DFT results

When Ti4C2SbSe (P-6m2) is calculated with r2SCAN, the mean Bader charge on titanium atoms is 1.56 e, the mean Bader charge on carbon atoms is -2.08 e, the mean Bader charge on antimony atoms is -0.92 e and the mean Bader charge on selenium atoms is -1.17 e.
When MgSi3 (P2_1/c) is calculated with r2SCAN, the mass per unit volume is 2.20 g cm⁻³, the decomposition energy ΔEd (compound minus competing phases) is 77 meV/atom and the cohesive energy (E_coh) is 3.93 eV/atom.
When BaSr3H4P4 (Imm2) is calculated with PBEsol, the electron band mass is 0.57 m_e.
We ran r²SCAN+rVV10 on a film of orthorhombic GeSe(001) on cubic ZnS(110) and found that its work of separation (WoS) is 0.397 J/m², its minimum atom–atom distance between film and substrate is 2.67 Å and its interface dipole Δ is -0.696 eV.